Within HSE06, a neutral Se-on-Br antisite (site 1 of 2) in Tl2SeBr6 in I4/m (36-atom cell) is found to have a cell spin magnetic moment of 1 μB.